orthorhombic Fe8Si2B3 (Pmmn) | DFT (r2SCAN) | E_above_hull: 20 meV atom⁻¹ | cohesive energy: 5.26 eV/atom | DOS at EF: 0.45 per eV per atom | unrenormalised electronic heat capacity coefficient: 13.9 mJ/(mol K²) | D_calc: 6.89 g/cm3
rhombohedral GaAl(BO3)2 (R-3) | DFT (r2SCAN) | Cv (T = 50 K): 6 J/(mol K) | Cv (T = 100 K): 34 J/(mol K) | Cv (T = 200 K): 100 J/(mol K) | Cv (T = 298 K): 144 J/(mol K) | Cv (T = 600 K): 207 J/(mol K) | Cv (T = 1000 K): 231 J/(mol K)
Y2Ni2Ge3 (Cmcm) | DFT (r2SCAN) | E_above_hull: 29 meV atom⁻¹ | cohesive energy: 4.93 eV/atom | DOS at EF: 0.46 per eV per atom | unrenormalised electronic heat capacity coefficient: 7.56 mJ/(mol K²) | D_calc: 6.97 g/cm3
MoAsO5 (C2/c), at 4 GPa | PBEsol+DMFT | Sommerfeld parameter γ: 30.408 mJ/(mol K²)